[r²SCAN+rVV10] LiB32N32 in No. 164: heat of formation = -1.37 eV per atom
[DFT-r2SCAN] NiGaSb in R-3m: heat of formation = -0.19 eV per atom
[DFT-r2SCAN] Ni2Cu3Al in No. 65: heat of formation = -0.20 eV per atom
[DFT-HSE06] Tb2SnSe4 in No. 10: heat of formation = -1.61 eV per atom
[DFT-HSE06] In2Ga3P5 in Imm2: heat of formation = -0.42 eV per atom
[DFT (LDA)] Ti4TaCrGe4 in No. 156 (remark: doubtful: it includes the strain energy of another functional's geometry): heat of formation = 0.11 eV per atom
[DFT-r2SCAN] La5Sn3 in No. 193: heat of formation = -0.83 eV per atom
[DFT-r2SCAN] ScPt7 in Fm-3m: heat of formation = -0.55 eV per atom
[vdW-DF2] In2SbTe3 in No. 164 (remark: doubtful: it includes the strain energy of another functional's geometry): heat of formation = -0.11 eV per atom
[optB86b-vdW] Sr2Pd3 in Immm (remark: doubtful: it includes the strain energy of another functional's geometry): heat of formation = -0.61 eV per atom
[DFT-r2SCAN] Ca4MgIn in No. 12: heat of formation = -0.24 eV per atom
[DFT-r2SCAN] FeCo2 in No. 123: heat of formation = -0.14 eV per atom
[r²SCAN+U] SrCr(PO4)2 in P-1: heat of formation = -2.56 eV per atom
[OFR2] Fe2Se3 in R-3, spins ferromagnetic (remark: doubtful: it includes the strain energy of another functional's geometry): heat of formation = -0.27 eV per atom
[LAK] Ge3Sn4 in No. 164 (remark: doubtful: it includes the strain energy of another functional's geometry): heat of formation = 0.42 eV per atom
[DFT-r2SCAN] PdAgAuSn2 in P4/nmm: heat of formation = -0.15 eV per atom